{"compound": "NbSe2Cl2", "space_group": "No. 2", "system": "sheet, layer count 1", "method": "DFT-LDA", "surface electron affinity [eV]": 4.27}
{"compound": "(110)-oriented CdIn2GeAs4 surface", "space_group": "No. 121", "system": "As-terminated, with 2 In beneath, from the bulk band edges", "method": "r²SCAN+rVV10", "surface electron affinity [eV]": 4.85}